Computed values

## Li₂MgH₄ [I4/mmm, tetragonal]
WC results
formation energy: -0.21 eV/atom

## Mg₄Mn₃RuAl₄ [Immm, orthorhombic]
DFT-PBEsol results
formation energy: 0.07 eV/atom